Task: estimate the r²SCAN result for Cu3MoO6 (space group P-1).
Answer: ΔHf -1.24 eV atom⁻¹

Task: estimate the r²SCAN result for CaAuSn (space group Imm2, No. 44).
Answer: ΔHf -0.80 eV atom⁻¹

Q: What does r²SCAN give for CaPdGe3 (space group I4mm, No. 107)?
A: The ΔHf is -0.50 eV atom⁻¹.

Q: What does r²SCAN give for AgSb2Se3Br (space group P21/m, No. 11)?
A: The ΔHf is -0.32 eV atom⁻¹.